1. TaNb3Ru2Si4 (Cm): HSE06 unit cell volume (20 atoms) 296.0 Å³
2. Sc$_3$CuSe (scandium copper selenide) (C2/m): r2SCAN cell volume V 396.8 Å³, number of atoms in the cell 20
3. intermetallic YNi$_4$Pt (Cmmm): r2SCAN cell volume V (12 atoms) 169.8 Å³
4. Tm$_2$V$_2$O$_7$ (thulium vanadium oxide) (Fd$\bar{3}$m): HSE06 unit-cell volume 963.6 Å³, number of atoms in the cell 88, volume per atom 10.95 Å³
5. Ti$_2$IrSi$_2$ (titanium iridium silicide) (Immm): PBEsol volume of the unit cell (10 atoms) 145.4 Å³
6. CdCl$_2$ (cadmium chloride) (R$\bar{3}$m): PET-OMat-S+D3(BJ) (machine-learned potential) unit cell volume (hexagonal axes) 226.8 Å³, number of formula units Z 3
7. SrSbO3 (P21/c): HSE06 unit-cell volume 284.8 Å³, number of atoms in the cell 20, volume per atom 14.24 Å³
8. NaPbPdF$_6$ (sodium lead palladium fluoride) (P4$_2$nm): r2SCAN cell volume (18 atoms) 285.5 Å³
9. intermetallic PtZn$_2$Al (Pmmn): r2SCAN unit-cell volume (Z = 2) 113.7 Å³, volume per atom 14.21 Å³
10. Li2LaNi2 (I4/mmm): r2SCAN+rVV10 unit cell volume (Z = 2) 175.4 Å³
11. Mo$_2$CSi (Pmn2$_1$): PBEsol unit cell volume 100.8 Å³, number of formula units Z 2
12. Mo$_2$S$_3$Se (P2/m): PBE+D3(BJ) cell volume 214.3 Å³, number of formula units Z 2, volume per atom 17.86 Å³
13. Mg$_5$Si (magnesium silicide) (R$\bar{3}$m): r2SCAN volume of the unit cell (hexagonal axes) 379.1 Å³, number of atoms in the cell 18, volume per atom 21.06 Å³
14. In2GaSb2As (Imm2): PBE volume of the conventional unit cell (Z = 2) 386.3 Å³
15. SnNbS$_2$Se$_2$ (P2/m): LDA unit-cell volume (Z = 1) 132.7 Å³
16. Ta$_3$Se$_7$ (tantalum selenide) (P$\bar{3}$): r2SCAN+rVV10 unit cell volume 470.6 Å³, number of formula units Z 2, volume per atom 23.53 Å³